DFT results

According to DFT (r2SCAN), YAu2Cu3O6 in C2/m has a mean Au-site bond distance (CN = 6) of 2.297 Å.
According to DFT (r2SCAN), LiEuAsS3 in P21/c has a reflectance at 450 nm of 26 %, a reflectance at 550 nm of 21 %, a reflectance at 633 nm of 20 % and a reflectance at 650 nm of 20 %.
At the DFT (r2SCAN) level, Li2WO4 in R-3 shows a calculated VBM–CBM gap of 5.64 eV. Experiment gives it an optical gap of 3.5 eV (indirect-transition Tauc fit, Kubelka-Munk Tauc plot).
At the DFT (r2SCAN) level, LaNiAl2 in Cmcm shows an average atomic basin volume of lanthanum from Bader analysis of 23.8 Å³, an average atomic basin volume of nickel from Bader analysis of 26.5 Å³ and an average atomic basin volume of aluminum from Bader analysis of 14.5 Å³.